Simulation summary

We ran r2SCAN on monoclinic BaC<sub>2</sub> (barium acetylide) (C2/c, no. 15) and found that its elastic constant (C11) is 59.2 GPa, its elastic constant (C12) is 30.9 GPa, its elastic constant (C13) is 26.0 GPa, its elastic constant (C22) is 53.2 GPa, its elastic constant (C23) is 49.5 GPa and its elastic constant (C33) is 56.4 GPa. We ran r2SCAN on Hf2NiGa3 (Cm) and found that its elastic constant (C44) is 92.0 GPa, its elastic constant (C55) is 68.8 GPa, its elastic constant (C66) is 89.9 GPa, its elastic constant (C15) is -2.9 GPa, its elastic constant (C25) is 6.1 GPa and its elastic constant (C35) is 6.3 GPa. We ran r2SCAN on trigonal HfNb<sub>3</sub>Zn<sub>8</sub> (P3m1, no. 156) and found that its elastic constant (C11) is 253 GPa, its elastic constant (C12) is 78.6 GPa, its elastic constant (C13) is 96.4 GPa, its elastic constant (C33) is 244 GPa, its elastic constant (C44) is 87.5 GPa and its elastic constant (C14) is -1.0 GPa. We ran r2SCAN on Lu2GeO5 (P21/c) and found that its elastic constant (C44) is 73.9 GPa, its elastic constant (C55) is 28.7 GPa, its elastic constant (C66) is 78.8 GPa, its elastic constant (C15) is 19.1 GPa, its elastic constant (C25) is 1.4 GPa and its elastic constant (C35) is -7.4 GPa. When tetragonal La<sub>5</sub>IrS<sub>4</sub> (I4/m, no. 87) is calculated with r2SCAN+rVV10, the elastic constant (C11) is 142 GPa, the elastic constant (C12) is 67.7 GPa, the elastic constant (C13) is 40.7 GPa, the elastic constant (C33) is 122 GPa, the elastic constant (C44) is 27.6 GPa and the elastic constant (C66) is 33.7 GPa. When hexagonal Sc<sub>5</sub>Sb<sub>3</sub>N (P6<sub>3</sub>/mcm, no. 193) is calculated with r2SCAN, the elastic constant (C11) is 155 GPa, the elastic constant (C12) is 62.3 GPa, the elastic constant (C13) is 44.2 GPa, the elastic constant (C33) is 169 GPa and the elastic constant (C44) is 49.5 GPa. We ran r2SCAN+rVV10 on orthorhombic ordered Hg<sub>0.5</sub>Zn<sub>0.5</sub>Te (Pmc2<sub>1</sub>, no. 26) and found that its elastic constant (C44) is 15.1 GPa, its elastic constant (C55) is 14.8 GPa and its elastic constant (C66) is 16.2 GPa. When rhombohedral SrPtF<sub>6</sub> (R-3, no. 148) is calculated with r2SCAN, the elastic constant (C11) is 24.6 GPa, the elastic constant (C12) is 7.9 GPa, the elastic constant (C13) is 14.6 GPa, the elastic constant (C33) is 38.2 GPa, the elastic constant (C44) is 19.7 GPa and the elastic constant (C14) is -6.8 GPa. We ran r2SCAN+U on monoclinic Mg<sub>3</sub>FeAl<sub>8</sub>Si<sub>10</sub>O<sub>36</sub> (C2, no. 5) and found that its elastic constant (C11) is 212 GPa, its elastic constant (C12) is 101 GPa, its elastic constant (C13) is 98.2 GPa, its elastic constant (C22) is 220 GPa, its elastic constant (C23) is 93.4 GPa and its elastic constant (C33) is 184 GPa. We ran r2SCAN on tetragonal Ca<sub>2</sub>Pt<sub>7</sub>ZnP<sub>3</sub> (I-4m2, no. 119) and found that its elastic constant (C11) is 239 GPa, its elastic constant (C12) is 125 GPa, its elastic constant (C13) is 132 GPa, its elastic constant (C33) is 242 GPa, its elastic constant (C44) is 53.1 GPa and its elastic constant (C66) is 58.3 GPa. We ran r2SCAN on monoclinic Hf<sub>2</sub>Zr<sub>2</sub>C<sub>3</sub> (C2/m, no. 12) and found that its elastic constant (C44) is 135 GPa, its elastic constant (C55) is 122 GPa, its elastic constant (C66) is 134 GPa, its elastic constant (C15) is 7.3 GPa, its elastic constant (C25) is 1.5 GPa and its elastic constant (C35) is 11.8 GPa. When VWTe4 (Cm) is calculated with r2SCAN+rVV10, the elastic constant (C46) is -16.4 GPa. We ran r2SCAN on SrCuSi2 (P21/m) and found that its elastic constant (C44) is 76.8 GPa, its elastic constant (C55) is 50.9 GPa, its elastic constant (C66) is 59.3 GPa, its elastic constant (C15) is -0.7 GPa, its elastic constant (C25) is 12.8 GPa and its elastic constant (C35) is -11.0 GPa. We ran r2SCAN+rVV10 on triclinic C<sub>11</sub>H<sub>12</sub>CoN<sub>2</sub>O<sub>4</sub> (P-1, no. 2) and found that its elastic constant (C24) is -6.6 GPa, its elastic constant (C25) is 0.8 GPa, its elastic constant (C26) is 3.9 GPa, its elastic constant (C34) is -4.1 GPa, its elastic constant (C35) is 4.9 GPa and its elastic constant (C36) is -0.2 GPa. We ran r2SCAN on BaAlSi (P-6m2) and found that its elastic constant (C11) is 123 GPa, its elastic constant (C12) is 31.8 GPa, its elastic constant (C13) is 21.9 GPa, its elastic constant (C33) is 82.3 GPa and its elastic constant (C44) is 37.8 GPa. We ran r2SCAN on monoclinic Cs<sub>2</sub>KFe(CN)<sub>6</sub> (dicesium potassium hexacyanoferrate(III)) (P2<sub>1</sub>/c, no. 14) and found that its elastic constant (C46) is -0.8 GPa.